Compound; Symmetry; System; Theory; Remark; Formation energy with Fermi level in mid gap [eV]
α-V2O5; Pmmn, #59; vanadium interstitial, at the allowed chemical potentials that minimize its formation energy; r2SCAN+rVV10 with HSE06 band edges; further charges may be stable; -0.42
Be3ZnSe4; P-43m, #215; point defect Be_i, at the allowed chemical potentials that minimize its formation energy; r2SCAN with HSE06 band edges; -; 2.81
Nb2Mg3O8; Cmce, #64; point defect Li_Mg, site 8e, (x, y, z) = (0.25, 0.13, 0.25), μ limit with the lowest defect E_form; r2SCAN with HSE06 band edges; further charges may be stable; 0.25
columbite Nb2MgO6; -; point defect V_Mg, at the allowed chemical potentials that minimize its formation energy; r2SCAN with HSE06 band edges; further charges may be stable; 1.95
Al2CaBa2As4; C2/m, #12; point defect La_Ca, at the allowed chemical potentials that minimize its formation energy; r2SCAN+rVV10 with HSE06 band edges; -; -0.01
chalcopyrite In0.5Al0.5As; I-42d, #122; point defect As_Al, at the allowed chemical potentials that minimize its formation energy; r2SCAN+rVV10 with HSE06 band edges; -; 1.41
ReI3; P2_1/m, #11; point defect Te_I, defect at 4f (0.15, 0.59, 0.98), referenced to the host's decomposition phases; r2SCAN+rVV10 with HSE06 band edges; -; 1.22
DyPSe3S; P-1, #2; point defect V_S, at the allowed chemical potentials that minimize its formation energy; r2SCAN+rVV10 with HSE06 band edges; further charges may be stable; 1.25
alpha-quartz GeO2; P3121; F on O's site, in the growth that favours it most; r2SCAN with HSE06 band edges; -; 0.15
beta-Al2Ca3N4; -; point defect N_Al, at the allowed chemical potentials that minimize its formation energy; r2SCAN with HSE06 band edges; -; 5.28
SrZr(PO4)2; P-1; interstitial O, in the growth that favours it most; r2SCAN with HSE06 band edges; -; 3.07
Al6NaRb2F21; C2, #5; point defect Mg_Na, at the allowed chemical potentials that minimize its formation energy; r2SCAN with HSE06 band edges; "further charges may be stable; By its imaginary polar vibration the perfect crystal would distort at 0 K, and these numbers are for the undistorted form"; -2.00